Calculations on Ni4AuCuSn2 [R-3m] with MACE-MPA-0 (machine-learned potential) yield a unit cell volume (hexagonal axes, Z = 3) of 338.5 Å³.
With GGA-PBE, we obtain for monoclinic BaMg$_2$N$_2$ [P2/m, #10] a cell volume V of 92.26 Å³ and a number of atoms in the cell of 5.
Calculations on tetragonal Cd$_3$MgSe$_4$ [I$\bar{4}$2m, #121] with r²SCAN yield a cell volume V of 450.7 Å³ and a number of formula units Z of 2.
With r²SCAN, we obtain for tetragonal Sm$_3$Si$_6$N$_{11}$ [P4bm, #100] a cell volume of 486.0 Å³ and a number of atoms in the cell of 40.
With GGA-PBEsol, we obtain for InAu2PbSn2 [R3m] a unit cell volume (hexagonal axes, 18 atoms) of 451.8 Å³ and a volume per atom of 25.10 Å³.
With r²SCAN, we obtain for tetragonal K$_2$HgGeSe$_4$ [I$\bar{4}$2m, #121] a volume of the conventional unit cell of 448.5 Å³ and a number of formula units Z of 2.
Calculations on tetragonal NaLiAu$_2$Se$_2$ [P4mm, #99] with GGA-PBEsol yield a conventional cell volume of 118.2 Å³ and a number of atoms in the cell of 6.
With GGA-PBE, we obtain for trigonal Ge$_4$SiC$_3$ [P3m1, #156] a volume of the unit cell (8 atoms) of 115.9 Å³.
Calculations on tetragonal GaPb$_2$Sb [I$\bar{4}$2d, #122] with r2SCAN+rVV10 yield a unit cell volume (Z = 4) of 557.6 Å³ and a volume per atom of 34.85 Å³.
Calculations on tetragonal ZrTaSb [I4/mmm, #139] with r²SCAN yield a cell volume V (Z = 4) of 252.8 Å³.
Calculations on rhombohedral HgGeF$_6$ [R$\bar{3}$, #148] with DFT-LDA yield a unit cell volume (hexagonal axes) of 293.8 Å³ and a number of atoms in the cell of 24.
Calculations on hexagonal AlB$_5$N$_4$P$_2$ [P$\bar{6}$m2, #187] with rVV10 yield a cell volume (Z = 1) of 149.2 Å³ and a volume per atom of 12.43 Å³.